r2SCAN predicts that calcium molybdate (CaMoO4) (#141) has an electron Frohlich coupling of 3.35, an electron polaron binding of 195 meV, an electron polaron mass of 2.6 m_e, a hole Frohlich coupling of 8.62 and a mean longitudinal polar phonon of 55 meV. r2SCAN gives CrPd6Ag (#123) a resistivity times mean free path along worst axis of 13.9 ×10⁻¹⁶ Ω m². r2SCAN predicts that Cu2InSn (Pmmn) (started as P21/m) has a volume of 18.5 Å³/atom. r2SCAN+rVV10 gives Sb3O2S3 (#139) a states at the Fermi level of 0.014 per eV per atom. r2SCAN+rVV10 gives an Al2O3 (01-12) [R-3c]/MgF2 (100) [P42/mnm] stack a work of separation of 1.78 J/m², a shortest distance across of 1.77 Å and an interface dipole of -0.84 eV. AMSET without the carriers' screening of phonons (r2SCAN's bands fitted to HSE06's, with spin-orbit coupling) predicts that LiZr2RhIrCuSn2 (#160) has a mobility of holes at 600 K by AMSET of 14 cm²/(V s), a peak power factor with holes at 600 K by AMSET of 39.5 μW/(cm K²), a Seebeck coefficient with 10¹⁹ holes per cm³ at 600 K by AMSET of 525 μV/K, a peak figure of merit with holes at 600 K for an assumed lattice of 1.23, a mobility of holes at 600 K by AMSET along the second-best axis of 17 cm²/(V s) and a rate at which polar phonons scatter holes in the pure crystal at 600 K of 94.8 per ps. r2SCAN gives Sr2NiRh (#38) a mean field temperature of 266 K and a Curie Weiss temperature of 179 K. r2SCAN+rVV10 predicts that the PdS2/WS2 vdW heterojunction has a binding energy of 16.6 meV/Å², a spacing of 3.24 Å and an interface dipole of -0.0261 eV. r2SCAN, harmonic predicts that Ti4CuGa5 (#83) has a lowest optical phonon at Γ (negative if imaginary) by r2SCAN of 89 cm⁻¹, a highest phonon at Γ without the LO shift by r2SCAN of 279 cm⁻¹, a lowest phonon among the waves that double the cell (negative if imaginary) by r2SCAN of 71 cm⁻¹, a most imaginary phonon (negative, or 0 if there is none) by r2SCAN of 0 cm⁻¹, a top of the phonon spectrum by r2SCAN of 299 cm⁻¹ and a mean phonon frequency by r2SCAN of 183 cm⁻¹. HSE06 + SOC predicts that holes in BaSc2F8 (C2/m) (remark: The holes are so heavy that they may hop rather than move in bands, which the calculation assumes) has a highest power factor over relaxation time (300 K) of 9.3 ×10¹⁰ W/(m K² s), a highest power factor over relaxation time (600 K) of 6.7 ×10¹⁰ W/(m K² s) and a highest power factor over relaxation time (900 K) of 5.7 ×10¹⁰ W/(m K² s). r2SCAN predicts that Sr(SCN)2 (C2/c) has a highest polar longitudinal frequency of 2133 cm-1. LDA predicts that Co2Pt2CuAl (P4mm) has a net moment of 0.52 μB/atom. HSE06 predicts that calcium nitride hydride (Ca2NH) (#227) has an electronic permittivity of 4.58, a refractive index of 2.14, a birefringence of 0.000, a reflectance below the gap of 0.132 and an electronic polarisability of 8.27 Å³ per formula unit. WC predicts that Zr2GeC (#194) (at the lattice parameters of Zr2PbC) has a density of states within about 0.2 eV of the Fermi level of 0.455 states/eV per atom. r2SCAN gives Ba4PtO (#63) a field gradient Vzz (O) of 0.81 ×10²¹ V/m², a field gradient's asymmetry (O) of 0.00, a quadrupole coupling size (O) of 0.503 MHz and a highest NQR line (O) of 0.151 MHz. r2SCAN+rVV10 shifted to the HSE06 gap gives Tl2LaNpSe4 (P2/m) a theoretical onset above band gap of 0.04 eV, an onset of direct absorption at 10 per μm of 2.61 eV, a direct absorption at 589 nm of 7.1 per μm and an efficiency of an ideal solar cell 0.5 μm thick by direct absorption of 21.3 %.